Compound, Symmetry, Functional, Wavelength of the dip in R(λ) [nm], Reflectance at the dip [%]
La5SnTe4, I4/m, r2SCAN+rVV10, 400, 23
TlEuS2, R-3m, r2SCAN+rVV10, 700, 9
rhombohedral Zr2Cu2Zn15, #166, DFT (r2SCAN), 460, 48
orthorhombic CaTaNb2O8, #65, DFT (r2SCAN), 650, 12
orthorhombic Sr2MgZn3, #44, DFT (r2SCAN), 400, 42
tetragonal SrPdGe3, #107, DFT (r2SCAN), 520, 47
rock-salt LaTe, Fm-3m, r2SCAN+rVV10, 480, 10
tetragonal Ba2Cu4GaGe3, #115, DFT (r2SCAN), 460, 31